Calculated properties

alpha-NbO2 (space group I41/a)
functional: r²SCAN+rVV10
density ρ: 5.92 g/cm3
energy relative to competing phases: -37 meV atom⁻¹
E_coh per atom: 6.99 eV/atom
observed: density 5.9 g/cm³ (single crystal, 293 K), cohesive energy 6.9272 eV per atom (tetragonal, 0 K)

C14H10HgN6S2 (space group C2/c)
functional: r²SCAN+rVV10
density ρ: 2.17 g/cm3

Ta3Mo3Sb2 (space group R32)
functional: r2SCAN
density ρ: 12.90 g/cm3
mean nearest-neighbour (NN) spacing: 2.657 angstrom
lattice constant a: 7.304 angstrom
c lattice constant: 8.979 angstrom
average distance from the Ta site to its 14 nearest neighbors: 3.005 angstrom

TiTa2Ir (space group P42/mmc)
functional: r2SCAN
density ρ: 15.1 g/cm3

V₂SrBa₂O₈ (space group R3̄m)
functional: HSE06
density ρ: 4.898 g/cm3
mean nearest-neighbour (NN) spacing: 1.895 angstrom
lattice constant a: 5.761 angstrom
c lattice constant: 20.95 angstrom
mean nearest-neighbour (NN) distance of barium for a coordination number of 6: 2.814 angstrom
mean nearest-neighbour (NN) distance of strontium for a coordination number of 6: 2.659 angstrom

Fe₂ScB₂ (space group I4/mmm)
functional: r2SCAN
density ρ: 5.69 g/cm3

Pt₃Ge₅ (space group Pnma)
functional: r2SCAN
density ρ: 10.88 g/cm3
energy relative to competing phases: 129 meV atom⁻¹
E_coh per atom: 4.81 eV/atom
N(EF): 0.35 per eV per atom

CdSiP2 (space group I-42d)
functional: r2SCAN
density ρ: 3.97 g/cm3
energy relative to competing phases: -114 meV atom⁻¹
E_coh per atom: 3.42 eV/atom
observed: density 3.97 g/cm³ (chalcopyrite, pycnometric)

LiBa2GaP2S (space group I-4m2)
functional: r2SCAN
density ρ: 4.54 g/cm3
energy relative to competing phases: 62 meV atom⁻¹
E_coh per atom: 3.92 eV/atom

amorphous Al57Hf43 oxynitride with 5% N
functional: r²SCAN+rVV10
remark: a learned potential made the glass
density ρ: 6.463 g/cm3
Young's modulus E: 163.388 GPa
average number of nearest neighbors per cation: 5.444
average bond length: 1.969 angstrom
energy of formation: -3.339 eV/atom

TlLiBr₄ (space group P2₁/c)
functional: r²SCAN+rVV10
density ρ: 4.98 g/cm3
energy relative to competing phases: 19 meV atom⁻¹
E_coh per atom: 2.59 eV/atom

Pt₃Pd₄La₂ (space group Fmmm)
functional: r2SCAN
density ρ: 12.6 g/cm3